Calculated properties

| formula | method | molar heat capacity at constant volume at 298 K (harmonic, r²SCAN) [J/(mol K)] |
|---|---|---|
| calcium-ferrite-type CaGa2O4 | r2SCAN, harmonic, at constant volume | 134.4 |